Simulation summary

r2SCAN meta-GGA gives the Ti-Au compound TiAu4 (I4/m) a volume of the unit cell of 170.0 Å³ and a number of formula units Z of 2.
r2SCAN+U predicts that Fe3O4 (iron oxide) (Cm) has a volume of the unit cell (28 atoms) of 299.9 Å³.
PET-OMat-S (machine-learned potential) gives the Mn-Co-Ni compound MnCoNi2 (Pmmm) a volume of the unit cell (4 atoms) of 45.48 Å³ and a volume per atom of 11.37 Å³.
r2SCAN+SOC predicts that Nb2Ta (C2/m) has a volume of the unit cell (6 atoms) of 108.0 Å³ and a volume per atom of 18.00 Å³.
SevenNet-l3i5 (machine-learned potential) predicts that the Ti-Mn-V-Pt compound Ti2MnVPt4 (Cmmm) has a volume of the unit cell (Z = 2) of 240.8 Å³.
PET-OMat-S (machine-learned potential) predicts that Al3Sb (aluminum antimonide) (I4/mmm) has a volume of the unit cell (8 atoms) of 159.9 Å³.
PET-OMat-S+D3(BJ) (machine-learned potential) gives RbNa5S6 (rubidium sodium sulfide) (Amm2) a volume of the unit cell (24 atoms) of 566.3 Å³.
GGA-PBEsol predicts that WGeSi (C2/m) has a volume of the unit cell (12 atoms) of 169.5 Å³ and a volume per atom of 14.12 Å³.
r2SCAN meta-GGA predicts that Zr4Ta4N11 (zirconium tantalum nitride) (C2/m) has a volume of the unit cell (38 atoms) of 527.1 Å³.
MACE-MPA-0 (machine-learned potential) predicts that Sn2HfZrO6 (tin hafnium zirconium oxide) (P4/mmm) has a volume of the unit cell of 144.6 Å³, a number of formula units Z of 1 and a volume per atom of 14.46 Å³.
DFT-LDA predicts that L12 Ni3Al (remark: doubtful) has a volume of the unit cell of 42.21 Å³ and a number of atoms in the cell of 4.
PET-OMat-S (machine-learned potential) predicts that the Mn-Ir compound Mn3Ir (Pm-3m) has a volume of the unit cell (4 atoms) of 50.47 Å³ and a volume per atom of 12.62 Å³.